Calculated properties

KLi2TlF6 in R3 was studied in r2SCAN + spin-orbit coupling, where its valence-band spin-splitting energy equals 3 meV and its conduction-electron spin splitting equals 0.00 meV.
Within PBEsol, the (010) surface of LuH2O2Cl in P21/m (3.5 Å film) is found to have a specific surface energy of 0.36 J/m2.
orthorhombic RhCuSr2O5 in Cmc21 was studied in r²SCAN (remark: without LO-TO splitting), where its highest phonon wavenumber at q = 0 (without LO–TO splitting) equals 706 cm⁻¹.
Ca3Mn2O7 in I4/mmm was studied in r2SCAN+U (remark: without LO-TO splitting), where its highest phonon wavenumber at q = 0 (without LO–TO splitting) equals 726 cm⁻¹.